GdNdH₂Cl₄ (space group #187) by HSE (remark: 4f levels left out) => calculated lowest direct bandgap 5.22 eV
Ni₅Nd₂B₄ (space group #12) by r²SCAN (remark: metallic, and in good metals electrons carry most of the heat) => ratio of bulk modulus to shear modulus 2.09, P-wave velocity V_P 5.80 km s⁻¹, S-wave velocity V_S 3.14 km s⁻¹, average sound velocity 3.50 km s⁻¹, Debye temp. 451 K, minimum lattice thermal conductivity κ_min 1.3 W/m-K
PtY₄PTe₂ (space group #10) by r2SCAN+rVV10 => elastic constant C11 113 GPa, elastic constant C12 43.9 GPa, elastic constant C13 54.3 GPa, elastic constant C22 128 GPa, elastic constant C23 52.3 GPa, elastic constant C33 110 GPa
KCuRhBr6 (space group C2) by r2SCAN+U+rVV10 => average partial charge on potassium by Bader partitioning 0.85 e, average partial charge on copper by Bader partitioning 0.84 e, average partial charge on rhodium by Bader partitioning 0.75 e, average partial charge on bromine by Bader partitioning -0.41 e
Al₂Pd₃Mg (space group #123), (100) facet, terminated by a half layer of Pd over MgAl₂ by r²SCAN => workfunction 4.3 eV
Ca₂Sr₃Ba₃ (space group #71) by r²SCAN => bulk modulus K 11 GPa
Pr2Zn5Pb (space group Cmcm) by r²SCAN => lead electric field gradient (V_zz) -15.8 ×10²¹ V/m², EFG asymmetry (Pb) 0.42
Cd deposited on 4H-SiC (000-1) by r2SCAN with HSE06 band edges (remark: this method failed its lab check) => electron barrier height 2.69 eV, hole barrier height 0.44 eV
V₃Ta₂Al₅O₁₄N₂ (space group #1) by HSE => formation enthalpy -2.7 eV per atom
Ga₂Ba₃N₄ (space group #15) by r²SCAN => rigidity modulus 37.0 GPa, Young's modulus (Y) 95.6 GPa, Poisson's ratio 0.29, calculated density 6.24 g cm⁻³, bulk modulus (K) 76.0 GPa, universal anisotropy index A^U 0.85 [experiment: Ga2Ba3N4 (orthorhombic, Pnna): density 6.148 g/cm³ (calculated from X-ray cell)]
Mn2Pd9Zn (space group P4/mmm) by r²SCAN => rigidity modulus 49.5 GPa, Young's modulus (Y) 135 GPa, Poisson's ratio 0.36, calculated density 10.6 g cm⁻³, bulk modulus (K) 164 GPa, universal anisotropy index A^U 1.6
Bi₂SeCl₂ (space group #12) by r2SCAN+rVV10 => formation enthalpy -0.8 eV per atom
Ga₂Cu₂Se₃S (space group #5) by r²SCAN => elastic constant C46 -0.4 GPa
MgFeSe₂O₈ (space group #119) by r2SCAN+U and HSE06 => ν of the strongest IR band 839 1/cm, I_IR of the strongest band 2321 km/mol, total IR intensity 5866 km/mol, ω_LO,max 965 1/cm
WSi₂N₄/W₀.₅Mo₀.₅Te₂ vdW heterojunction by r2SCAN+rVV10 with HSE06 band edges (remark: this method failed a lab check: barrier for holes) => E_v(W0.5Mo0.5Te2) - E_v(WSi2N4) 0.844 eV
C₄H₆MnO₅ (space group #33) by r2SCAN+U+rVV10 => ratio of bulk modulus to shear modulus 3.06, P-wave velocity V_P 4.71 km s⁻¹, S-wave velocity V_S 2.25 km s⁻¹, average sound velocity 2.53 km s⁻¹, Debye temp. 352 K, minimum lattice thermal conductivity κ_min 1.1 W/m-K
ZnMg₄Se₅ (space group #160), P = 1.5 GPa by r2SCAN+D4 => average high-frequency dielectric constant 4.637, direction-averaged n(0) 2.153, birefringence n_∥ − n_⊥ relative to the optic axis -0.031
Nb₃SBr₄Cl₃ (space group #156) by r2SCAN + spin-orbit coupling => spin-orbit-induced spin splitting in the valence band 4 meV, conduction-band spin splitting Δ_c 0.00 meV
AuCu5 (space group P-62m), neutral Cu vacancy (next to 2 Au and 10 Cu), 36-atom cell by N12 => DOS within ~0.4 eV of E_F 0.287 states/eV per atom
tricesium arsenide (space group #185) by r2SCAN+rVV10 shifted to the HSE06 gap => n(E ⊥ c) at 589 nm 2.60, c-axis refractive index at 589 nm 3.15
HOF (space group #19), P = 4 GPa by vdW-DF-cx => volume 8 Å^3/atom
barium iron tantalate (space group #225), in the Ba₂AlTaO₆ lattice by TASK => calculated bandgap 1.7 eV
CaK₃F₆ (space group #14) by r²SCAN => DOS at E_F 1.03 per eV per atom
Cs₂TeO₂F₄ (space group #12) by r²SCAN => energy above the ground-state hull 0.0 meV atom⁻¹, atomization energy per atom 3.68 eV per atom, calculated density 4.77 g cm⁻³, formation energy with SOC -2.247 eV per atom
La₂LiO₃ (space group #71) by PBEsol with the coupling to phonons => electronic specific heat coefficient γ 4.60 mJ/(mol K²)
V3TeI4Cl3 (space group Cm) by r2SCAN+U+rVV10 => depth of the other spin channel's band edge below the valence band maximum 0.06 eV, width of the fully spin-polarized energy window above the CBM 1.53 eV
AlCuLa₂S₅ (space group #36) by r2SCAN shifted to the HSE06 gap => calculated excess of the optical onset over the energy gap 0.30 eV, threshold energy for direct absorption of 10 per micrometer 3.20 eV, coefficient of direct absorption for 589 nm light 0.29 per μm, ideal solar cell efficiency η (thickness L = 0.5 μm, direct absorption) 16.1 %
AgGdP₄O₁₂ (space group #14) by r²SCAN => average partial charge on silver by Bader partitioning 0.76 e, average partial charge on gadolinium by Bader partitioning 2.37 e, average partial charge on phosphorus by Bader partitioning 3.88 e, average partial charge on oxygen by Bader partitioning -1.55 e
HfRhPdGa (space group F-43m) by r²SCAN => Im ε_inter at ħω = 0.5 eV 51, Im ε_inter at ħω = 0.75 eV 27, Im ε_inter at ħω = 1 eV 26, Im ε_inter at ħω = 1.25 eV 25, Im ε_inter at ħω = 1.5 eV 13, Im ε_inter at ħω = 2 eV 8.0
Mn3Co4Si (space group I4/mmm), (114) surface, ending in Mn3Co4Si over Mn3Co4Si by r²SCAN => μ_loc (topmost Co atoms) 1.61 μ_B, μ_loc (topmost Mn atoms) 3.59 μ_B
Fr₂AsOF₅ (space group #107), (100) facet, d_slab = 12.7 Å by GGA-PBEsol (remark: doubtful: the cell isn't fully relaxed) => specific surface energy 0.1 J/m^2
dialuminum triselenide (space group #9), 600 K by r2SCAN+rVV10 => phonon frequency below which 50% of the heat is carried 42 1/cm, phonon frequency below which 90% of the heat is carried 103 1/cm